Simulation summary

Calculations on a KTaO3/CaxPb1−xSnO3 (x = 0.5) heterostructure, (001) orientation, at the in-plane lattice constant of SrTiO3 with a dielectric-dependent hybrid with spin–orbit coupling (remark: this method failed a lab check: barrier for electrons) yield a conduction band offset (Ca0.5Pb0.5SnO3 relative to KTaO3) of 0.725 eV.

With HSE06 with spin–orbit coupling, we obtain for an InxGa1−xAs (x = 0.125)/GaP1−xSbx (x = 0.3125) heterostructure, (001) orientation, at the in-plane lattice constant of GaP0.5625Sb0.4375 a conduction band offset (GaP0.6875Sb0.3125 relative to In0.125Ga0.875As) of 0.451 eV, a valence band offset (In0.125Ga0.875As relative to GaP0.6875Sb0.3125) of -0.164 eV, a calculated band gap Eg of In0.125Ga0.875As of 0.996 eV and a calculated band gap Eg of GaP0.6875Sb0.3125 of 1.283 eV.

Calculations on a BiInxLu1−xO3 (x = 0.75)/KNbO3 heterostructure, (001) orientation, at the in-plane lattice constant of KNbO3 with a dielectric-dependent hybrid with spin–orbit coupling (remark: this method failed a lab check: barrier for electrons) yield a conduction band offset (KNbO3 relative to BiIn0.75Lu0.25O3) of -1.598 eV.

Calculations on a PbHfO3/KNbO3 heterostructure, (001) orientation, at the in-plane lattice constant of KNbO3 with a dielectric-dependent hybrid with spin–orbit coupling (remark: this method failed a lab check: barrier for electrons) yield a conduction band offset (KNbO3 relative to PbHfO3) of -0.872 eV.

Calculations on an AlAs/AlxGa1−xAs (x = 0.5) heterostructure, (110) orientation, at the in-plane lattice constant of AlAs with HSE06 with spin–orbit coupling yield a conduction band offset (Al0.5Ga0.5As relative to AlAs) of 0.262 eV, a valence band offset (AlAs relative to Al0.5Ga0.5As) of -0.297 eV, a calculated band gap Eg of AlAs of 1.992 eV and a calculated band gap Eg of Al0.5Ga0.5As of 1.958 eV.

With HSE06 with spin–orbit coupling, we obtain for a MgSe/ZnSe heterostructure, (001) orientation, at the in-plane lattice constant of Hg0.0625Cd0.9375S a conduction band offset (ZnSe relative to MgSe) of -0.499 eV, a valence band offset (MgSe relative to ZnSe) of -0.977 eV, a calculated band gap Eg of MgSe of 3.526 eV and a calculated band gap Eg of ZnSe of 2.050 eV.

Calculations on an InAs/In0.125Al0.375Ga0.5As0.1875Sb0.8125 heterostructure, (001) orientation, at the in-plane lattice constant of InP with HSE06 with spin–orbit coupling yield a conduction band offset (In0.125Al0.375Ga0.5As0.1875Sb0.8125 relative to InAs) of 1.14 eV, a valence band offset (InAs relative to In0.125Al0.375Ga0.5As0.1875Sb0.8125) of -0.448 eV, a calculated band gap Eg of InAs of 0.319 eV and a calculated band gap Eg of In0.125Al0.375Ga0.5As0.1875Sb0.8125 of 1.01 eV.

With HSE06 with spin–orbit coupling, we obtain for a Hg0.625Mg0.375Se0.125Te0.875/CdxMg1−xTe (x = 0.4375) heterostructure, (001) orientation, at the in-plane lattice constant of CdTe a conduction band offset (Cd0.4375Mg0.5625Te relative to Hg0.625Mg0.375Se0.125Te0.875) of 1.052 eV, a valence band offset (Hg0.625Mg0.375Se0.125Te0.875 relative to Cd0.4375Mg0.5625Te) of 0.429 eV, a calculated band gap Eg of Hg0.625Mg0.375Se0.125Te0.875 of 0.658 eV and a calculated band gap Eg of Cd0.4375Mg0.5625Te of 2.139 eV.